HSE06 run on AlO(OH) in No. 36 finished: calculated least direct gap = 7.34 eV
HSE06 run on HgNiPuO6 in No. 15 finished: calculated least direct gap = 2.30 eV
HSE06 run on CaInF3 in No. 160 finished: calculated least direct gap = 4.38 eV, calculated band gap with spin-orbit coupling = 3.93 eV
HSE06 run on P4S6 in P21/m finished: calculated least direct gap = 3.01 eV
HSE06 run on Ba2ZnSi2S7 in No. 15 finished: calculated least direct gap = 3.94 eV, calculated band gap with spin-orbit coupling = 3.90 eV
r2SCAN+rVV10 run on Tl2AgSrBr5 in No. 36 finished: calculated least direct gap = 3.20 eV, calculated band gap with spin-orbit coupling = 2.98 eV
HSE06 run on KAgSO4 in No. 159 finished: calculated least direct gap = 4.91 eV, calculated band gap with spin-orbit coupling = 4.37 eV
r2SCAN+U run on Fe8VO4(PO4)7 in P1 finished: calculated least direct gap = 3.00 eV
HSE06 run on LiPb2NpTe4 in No. 10 finished: calculated least direct gap = 1.38 eV
HSE06 run on LiCuNb2O6 in No. 146 finished: calculated least direct gap = 2.42 eV, calculated band gap with spin-orbit coupling = 2.35 eV
HSE06 run on Rb2SnS3 in No. 12 finished: calculated least direct gap = 3.41 eV, calculated band gap with spin-orbit coupling = 3.41 eV, calculated least direct gap with spin-orbit coupling = 3.41 eV
r2SCAN+rVV10 run on PbPo in Fm-3m finished: calculated least direct gap = 0.57 eV
r2SCAN+rVV10 run on K3AcPu2S6 in No. 12 finished: calculated least direct gap = 0.74 eV, calculated band gap with spin-orbit coupling = 0.69 eV
r2SCAN+U run on TlBe2WF8 in No. 148 finished: calculated least direct gap = 3.74 eV, calculated band gap with spin-orbit coupling = 3.54 eV
r2SCAN+rVV10 run on Cs3KCu2Cl6 in No. 164 finished: calculated least direct gap = 2.38 eV
r2SCAN0 run on zircon GdVO4 finished: calculated least direct gap = 5.72 eV
HSE06 run on CaAlO(BO3) in Cccm finished: calculated least direct gap = 6.30 eV
HSE06 run on KCaHF2 in P4/mmm finished: calculated least direct gap = 6.15 eV, calculated band gap with spin-orbit coupling = 5.66 eV
HSE06 run on KNa(O2)3 in No. 2 finished: calculated least direct gap = 1.42 eV
HSE06 run on Cu2MgSiTeSe3 in No. 8 finished: calculated least direct gap = 1.78 eV
HSE06 run on CeHfV2O6 in No. 1 finished: calculated least direct gap = 2.12 eV
HSE06 run on SbAsO5 in C2 finished: calculated least direct gap = 2.46 eV, calculated band gap with spin-orbit coupling = 2.41 eV
HSE06 run on Ge(NH2)2F2 in No. 12 finished: calculated least direct gap = 5.80 eV, calculated band gap with spin-orbit coupling = 5.75 eV
HSE06 run on Mn3WN4 in No. 31 finished: calculated least direct gap = 2.84 eV
HSE06 run on Na2Bi(CO3)(PO4) in No. 11 finished: calculated least direct gap = 5.22 eV, calculated band gap with spin-orbit coupling = 4.39 eV, calculated least direct gap with spin-orbit coupling = 4.44 eV
HSE06 run on CsCm2Br6 in P-31m finished: calculated least direct gap = 0.69 eV
r2SCAN+rVV10 run on Zn2InO4 in P-1 finished: calculated least direct gap = 1.16 eV
r2SCAN run on ScAlCO in P63mc finished: calculated least direct gap = 2.67 eV
r2SCAN run on Ba2PbUO6 in No. 225 finished: calculated least direct gap = 1.21 eV, calculated band gap with spin-orbit coupling = 1.10 eV
HSEsol run on Al2SbAs in No. 115 finished: calculated least direct gap = 1.28 eV, calculated band gap with spin-orbit coupling = 1.09 eV, density = 4.08 g/cm³
HSE06 run on HP-(VO)2P2O7 finished: calculated least direct gap = 3.63 eV
HSE06 run on RbDyS2 in No. 166 (remark: 4f levels left out) finished: calculated least direct gap = 3.92 eV